Simulation summary

formula; symmetry; functional; result
BaMgPH; P4/nmm; WC; "volume of the unit cell 171.1 Å³; number of formula units Z 2; volume per atom 21.39 Å³"
TiWAl2; Pmmm; EAM (force field); "unit cell volume 69.65 Å³; number of formula units Z 1"
K3NaTe2; P-4m2; HSE; "unit cell volume 255.8 Å³; number of formula units Z 1"
Ti3CrIr12; P4/mmm; r²SCAN; "volume of the conventional unit cell 226.2 Å³; number of atoms in the cell 16; volume per atom 14.14 Å³"
infinite-layer CaCuO2; -; DFT-LDA; unit cell volume (4 atoms) 44.41 Å³
PdAgO2; Pmmm; MACE-MPA-0 (machine-learned potential); "volume of the unit cell 55.83 Å³; number of atoms in the cell 4"
TlCuO2; P6_3/mmc; PET-OMat-S (machine-learned potential); unit cell volume (8 atoms) 128.2 Å³
FrKBrCl; P2/m; PET-MAD-S 1.6 (machine-learned potential); "volume of the conventional unit cell (8 atoms) 327.9 Å³; volume per atom 40.99 Å³"
Sb5Se2; I4/mmm; r²SCAN+D3(BJ); "volume of the conventional unit cell 399.5 Å³; number of formula units Z 2"
Ta7Cr6; R-3m; MACE-MPA-0 (machine-learned potential); "cell volume V (hexagonal axes) 594.6 Å³; number of atoms in the cell 39; volume per atom 15.25 Å³"
Gd2ZnTiO6; P2_1/c; r²SCAN+U+rVV10; unit cell volume (Z = 2) 231.0 Å³
Th3Be2Si3H; P-62m; r²SCAN; "unit cell volume 175.0 Å³; number of formula units Z 1; volume per atom 19.44 Å³"
Al3BAs4; Cm; SevenNet-l3i5+D3(BJ) (machine-learned potential); "cell volume V 324.8 Å³; number of formula units Z 2; volume per atom 20.30 Å³"
TiNiRh2; P42/mmc; r²SCAN; "cell volume V 105.1 Å³; number of atoms in the cell 8"
ScNi5In2; I4/mmm; r²SCAN; volume of the unit cell (Z = 2) 222.2 Å³
SrCa(CO3)2; Pmc2_1; r²SCAN+rVV10; "unit cell volume 242.4 Å³; number of atoms in the cell 20"
Pb3Sb2O8; C2/m; rev-vdW-DF2; cell volume V (26 atoms) 424.2 Å³
K8OBr3Cl3; R-3m; r²SCAN+rVV10; "cell volume V (hexagonal axes) 1522 Å³; number of atoms in the cell 45"
LiBePO4; R3; HSE; "unit cell volume (hexagonal axes) 1227 Å³; number of atoms in the cell 126; volume per atom 9.740 Å³"
Cd4O2SeS; I-4; GGA-PBEsol; "cell volume (Z = 2) 331.3 Å³; volume per atom 20.70 Å³"
InGaSe2; Pmn21; GGA-PBEsol; "unit cell volume (8 atoms) 189.7 Å³; volume per atom 23.72 Å³"
Li2ScInO4; I-4m2; r²SCAN; "unit-cell volume 168.5 Å³; number of atoms in the cell 16; volume per atom 10.53 Å³"
triclinic rubrene (C42H28); -; HSE06+D3; "unit cell volume 671.7 Å³; number of atoms in the cell 70"
Be7C2N2; Pmma; r²SCAN; "volume of the unit cell 148.3 Å³; number of atoms in the cell 22"
LaYPd2Ga2; P-3m1; MACE-MPA-0 (machine-learned potential); "unit cell volume 129.7 Å³; number of formula units Z 1"
PbAl2C2; P-3m1; r²SCAN; "cell volume 71.56 Å³; number of atoms in the cell 5; volume per atom 14.31 Å³"
SrMg2InGa; Fmm2; GGA-PBEsol; "volume of the unit cell 508.6 Å³; number of formula units Z 4"
BaCaZn2Si2; P-3m1; GGA-PBEsol; "unit cell volume (6 atoms) 137.4 Å³; volume per atom 22.90 Å³"
Mg4TaVAs6; Cm; PET-OMAD-S (machine-learned potential); unit cell volume (24 atoms) 611.3 Å³
V5Mo3; P4/mmm; CHGNet 0.3.0 (machine-learned potential); "volume of the unit cell 113.3 Å³; number of atoms in the cell 8; volume per atom 14.16 Å³"
LiNi6Si4; R-3m; GGA-PBE; "cell volume (hexagonal axes) 383.1 Å³; number of atoms in the cell 33"
ZnPd5As; P4/mmm; r²SCAN-L; volume of the conventional unit cell (Z = 1) 110.2 Å³